{"formula": "Mg₃CuAu₄", "sg": "P4/mmm", "xc": "r2SCAN", "resistivity–mean free path product along the worst axis [×10⁻¹⁶ Ω m²]": 11.9}
{"formula": "dolomite-type MnSn(BO₃)₂ (011̄2)", "case": "top layer a half layer of O, then a half layer of B₂O₂, a half layer of O and MnSn, from the bulk band edges", "xc": "HSE06", "surface EA [eV]": 3.66}
{"formula": "Fe₃Ni₁₂Ga", "sg": "P4/mmm", "xc": "r2SCAN", "bulk modulus [GPa]": 208}
{"formula": "Ge₅C₃", "sg": "R3m", "xc": "MACE-MPA-0 (machine-learned potential)", "mean atomic volume [Å^3/atom]": 15.9}
{"formula": "Sc4Fe", "sg": "I4/m", "case": "+1.5% uniaxial strain along [001]", "xc": "PET-OMat-S (machine-learned potential)", "mean atomic volume [Å^3/atom]": 21.2}
{"formula": "Ca₂BiTaO₆", "sg": "Cmc2₁", "case": "for T = 300 K", "xc": "r2SCAN", "phonon thermal conductivity (κ_ph) [W/(m K)]": 1.1, "lattice thermal conductivity κ_l in the absence of isotopic disorder [W/(m K)]": 1.1, "lattice thermal conductivity at a grain size of 100 nm [W/(m K)]": 1.0, "phonon thermal diffusivity [mm²/s]": 0.53, "ρc_v [MJ/(m³ K)]": 2.16, "heat-capacity-weighted relative anharmonic linewidth (% of phonon frequency)": 7.6}
{"formula": "Zr₂CoPt", "sg": "Pmc2₁", "xc": "r2SCAN", "remark": "metallic, and in good metals electrons carry most of the heat", "Pugh's ratio B/G": 3.62, "compressional wave velocity [km s⁻¹]": 4.51, "transverse elastic wave velocity v_t [km s⁻¹]": 2.03, "average sound velocity [km s⁻¹]": 2.29, "Debye temperature T_D [K]": 261, "minimum lattice thermal conductivity [W/(m K)]": 0.70}
{"formula": "NaV5S8", "sg": "Cm", "xc": "r2SCAN shifted to the HSE06 gap", "n (E ∥ b, λ = 589 nm)": 3.09, "refractive index (589 nm, 8° from c)": 3.37, "n(589 nm) nearly ⊥ bc": 3.85}
{"formula": "Sr₅Ge₂N₆", "sg": "C2/c", "case": "Nᵢ center", "xc": "r2SCAN with HSE06 band edges", "remark": "further charges may be stable", "(2+/3+) defect level below the bottom of the conduction band [eV]": 2.11, "(+/2+) defect level below the bottom of the conduction band [eV]": 1.82, "(0/+) defect level above the top of the valence band [eV]": 1.22, "donor ionization energy (0/+) [eV]": 1.29}
{"formula": "Ag₂SnBi", "sg": "Pbcm", "xc": "r2SCAN+rVV10", "mean atomic volume [Å^3/atom]": 23.9}
{"formula": "Co3NiAs12", "sg": "R-3", "xc": "r2SCAN", "E_f [eV per atom]": -0.25}
{"formula": "Fr2NaCrCl6", "sg": "Fm-3m", "xc": "r2SCAN+U+rVV10", "ΔE_hull [meV atom⁻¹]": 0.0, "ρ_calc [g/cm³]": 4.45, "ΔH_f (incl. SOC) [eV per atom]": -1.954}
{"formula": "Pb₂Bi₂S₅", "case": "ultrathin sheet, 2L, θ = 180°, S atop S", "xc": "rev-vdW-DF2", "ionization potential (IP) [eV]": 6.36}
{"formula": "LiCrSe₂ (112̄0)", "sg": "R3̄m", "case": "3.7 Å slab", "xc": "r2SCAN", "remark": "doubtful", "work function Φ [eV]": 4.82}
{"formula": "chromium nitride (CrN)", "sg": "P6̄m2", "xc": "r2SCAN", "resistivity–mean free path product along the worst axis [×10⁻¹⁶ Ω m²]": 28.5}
{"formula": "LaNiAl", "sg": "P4/nmm", "xc": "HISS", "computed band gap [eV]": 0.00, "lab value": "LaNiAl (phase not stated): band gap = 0 eV (a metal, no gap)"}